According to r2SCAN, KSbO3-type La₃Ir₃O₁₁ has a cell volume V of 857.5 Å³ and a number of formula units Z of 4.

According to PET-OMat-S (machine-learned potential), magnesium selenide [#160] has a cell volume V (hexagonal axes, Z = 15) of 809.2 Å³ and a volume per atom of 26.97 Å³.

According to r2SCAN+SOC, PdPtH6 [R-3] has a cell volume V (hexagonal axes) of 204.8 Å³, a number of atoms in the cell of 24 and a volume per atom of 8.532 Å³.

At the HISS level, Zr3Ni4Ge2Si2 [Immm] shows a cell volume V of 314.2 Å³, a number of formula units Z of 2 and a volume per atom of 14.28 Å³.

According to AM05, Ta2Pt3 [I4/mmm] has a cell volume V (10 atoms) of 161.3 Å³ and a volume per atom of 16.13 Å³.

According to r2SCAN, theta-copper dialuminide has a cell volume V (Z = 4) of 172.3 Å³.

At the r2SCAN level, MgZr₄ [#87] shows a cell volume V of 229.1 Å³ and a number of atoms in the cell of 10.

According to r2SCAN, CaH₂S₂ [#164] has a cell volume V (5 atoms) of 98.30 Å³.

According to PBE, MoNiP [#189] has a cell volume V (9 atoms) of 111.2 Å³.

At the PBEsol level, CdScSe₂ [#123] shows a cell volume V of 86.09 Å³, a number of atoms in the cell of 4 and a volume per atom of 21.52 Å³.

According to HSE06, ZrPt₂Ni [#123] has a cell volume V (Z = 1) of 60.37 Å³.

At the LAK level, KCNSe [#57] shows a cell volume V of 356.6 Å³, a number of atoms in the cell of 16 and a volume per atom of 22.28 Å³.